In2TeSe in P-6m2, neutral In vacancy, site 2g at 0 0 0.08, In-rich
functional: r2SCAN+rVV10
unrelaxed formation energy: 3.25 eV

ordered MgSi0.5Ge0.5O3 in C2/m, No. 12
functional: HSE06
volume: 8.6 Å³/atom

K2Co2PdSe4 in Fmmm, No. 69
functional: r²SCAN
electron density of states mass: 1.6 m_e
effective density of conduction states at 300 K: 5e+19 per cm³
distance to the next conduction band of its spin: 0.58 eV
hole mass: 4.0 m_e
hole density of states mass: 7.1 m_e
effective density of valence states at 300 K: 4.7e+20 per cm³

defect chalcopyrite MnGa2Se4, parallel (FM) spin order
functional: HSE06
net moment: 0.71 μB/atom

AlAsO3 in R-3, No. 148, absolute temperature 300 K
functional: r2SCAN+rVV10
cubic forces at classical thermal displacements percent of harmonic: 13
four phonon percent of heat carrying phonons scattering: 2
tunnelling percent of conductivity: 1

Ho2Au2In in P4/mbm, No. 127
functional: r²SCAN
shear modulus: 36.7 GPa
Young's modulus: 97.4 GPa
Poisson ratio: 0.33
density: 12.2 g/cm³
hydrostatic bulk modulus: 93.2 GPa
universal anisotropy index: 0.46

Chinese purple (BaCuSi2O6) in I41/acd, No. 142, absolute temperature 300 K
functional: r²SCAN
lattice thermal conductivity within one 100 nm grain (a): 2.3 W/(m K)
lattice thermal conductivity within one 100 nm grain (b): 2.3 W/(m K)
lattice thermal conductivity within one 100 nm grain (c): 0.48 W/(m K)

AgInZrSe3 in P21/m
functional: r2SCAN+rVV10
mean electron mass: 1.50 m_e